Simulation summary

Within GGA-PBE, Ge2 La1 Ni2 (No. 69) is found to have a cell volume V (Z = 4) of 358.0 Å³.
V (Im-3m) was studied in PET-OMAD-S (machine-learned potential), where its conventional cell volume equals 25.89 Å³, its number of atoms in the cell equals 2 and its volume per atom equals 12.94 Å³.
Within r2SCAN+rVV10, Al1 Mn1 Os1 Ti1 (No. 216) is found to have a conventional cell volume of 223.7 Å³, a number of formula units Z of 4 and a volume per atom of 13.98 Å³.
As2 S2 Si1 V2 (No. 187) was studied in LAK, where its unit-cell volume equals 127.6 Å³ and its number of formula units Z equals 1.
Within mBEEF, Rh3 W1 (No. 139) is found to have a unit cell volume (Z = 4) of 220.8 Å³ and a volume per atom of 13.80 Å³.
perovskite RbVF₃ was studied in r2SCAN meta-GGA, where its volume of the unit cell equals 72.52 Å³, its number of formula units Z equals 1 and its volume per atom equals 14.50 Å³.
Within MACE-MPA-0 (machine-learned potential), Be3 Mg3 Se1 Te5 (No. 156) is found to have a volume of the unit cell of 327.2 Å³ and a number of formula units Z of 1.
AlBNP (P3m1) was studied in r2SCAN+D3(BJ)-ATM, where its unit-cell volume (4 atoms) equals 45.54 Å³.
Within r2SCAN meta-GGA, Ta1 Ti2 Tl1 (No. 123) is found to have a unit cell volume (4 atoms) of 74.24 Å³.
Within rVV10, Cd1 Se6 Sn5 (No. 35) is found to have a cell volume (24 atoms) of 693.5 Å³ and a volume per atom of 28.90 Å³.
O4 Ti1 V1 (No. 20) was studied in r2SCAN meta-GGA, where its unit cell volume equals 267.8 Å³, its number of formula units Z equals 4 and its volume per atom equals 11.16 Å³.
As1 Zn1 (No. 8) was studied in r2SCAN meta-GGA, where its conventional cell volume equals 164.9 Å³, its number of formula units Z equals 4 and its volume per atom equals 20.61 Å³.
Within PET-OMAD-S (machine-learned potential), Ga1 Pt2 Sr1 Zn1 (No. 119) is found to have a unit-cell volume of 194.5 Å³, a number of formula units Z of 2 and a volume per atom of 19.45 Å³.
ordered Mg₀.₇₅Hg₀.₂₅S (No. 156) was studied in GGA-PBEsol, where its volume of the conventional unit cell (8 atoms) equals 186.1 Å³.
S3 Sc1 Si1 (No. 162) was studied in r2SCAN meta-GGA, where its conventional cell volume (10 atoms) equals 224.5 Å³.
Within PET-OMat-S+D3(BJ) (machine-learned potential), Hf1 Se6 Sn2 (No. 12) is found to have a cell volume V of 457.3 Å³, a number of formula units Z of 2 and a volume per atom of 25.41 Å³.